DFT results

Within GGA-PBEsol, Cu7Ni2Sn2Sb (P-3m1) is found to have a unit cell volume of 163.1 Å³ and a number of formula units Z of 1.
Within r2SCAN+D4, bismuth chloride (BiCl3) (R32, rhombohedral) is found to have a unit cell volume (hexagonal axes, Z = 12) of 1393 Å³ and a volume per atom of 29.03 Å³.
AlB2-type holmium diboride was studied in r2SCAN+rVV10, where its unit cell volume equals 35.43 Å³ and its number of atoms in the cell equals 3.
Cu2In2Se3S (C2) was studied in r²SCAN, where its unit cell volume equals 378.9 Å³ and its number of atoms in the cell equals 16.
Within GFN1-xTB (tight binding), hexagonal close-packed iridium is found to have a unit cell volume (2 atoms) of 30.80 Å³ and a volume per atom of 15.40 Å³.
LaRhAs2 (Cmcm, orthorhombic) was studied in r²SCAN, where its unit cell volume equals 333.8 Å³ and its number of atoms in the cell equals 16.
Within r²SCAN, HfGa2-type TiAl2 is found to have a unit cell volume of 376.3 Å³ and a number of atoms in the cell of 24.
Within PET-OMAD-S (machine-learned potential), Mg2CdZn2Te5 (I-4m2, tetragonal) is found to have a unit cell volume of 625.9 Å³ and a number of formula units Z of 2.
Ba3HfZr2Sb6 (C2/m, monoclinic) was studied in r²SCAN, where its unit cell volume (24 atoms) equals 781.5 Å³.
Hf2RuZn (P4/mmm, tetragonal) was studied in GGA-PBEsol, where its unit cell volume equals 67.92 Å³ and its number of atoms in the cell equals 4.
hexagonal lanthanum bromide was studied in GGA-PBEsol, where its unit cell volume (Z = 2) equals 241.7 Å³.
Within GGA-PBEsol, MgCu2Sn (Fm-3m, cubic) is found to have a unit cell volume (16 atoms) of 252.1 Å³.